crystal, space group, case, functional, result
CuAlS2, P-4m2, interstitial S, DFT-HSE06, (0/-2) defect level above the top of the valence band 1.95 eV; (0/-2) defect level below the bottom of the conduction band 0.81 eV
S3 Se1 Zr2, C2/m, -, r²SCAN+rVV10, ΔE_hull 10 meV per atom; E_coh 5.71 eV per atom; density ρ 4.09 g/cm3
Co3 F14 Na5, P21/c, -, r²SCAN+U, spin splitting between the valence band edges 0.13 eV; opposite-spin conduction band edge above the CBM 0.13 eV
Ac2 Na3 Np1 Te6, C2/m, -, r²SCAN+rVV10 shifted to the HSE06 gap, refractive index n (λ → ∞) 2.48; ion-clamped dielectric constant 6.16; index of refraction at 589 nm 2.75; long-wavelength birefringence 0.153; birefringence value (Δn) at λ = 589 nm 0.299; direct absorption onset at α = 1 μm⁻¹ 2.30 eV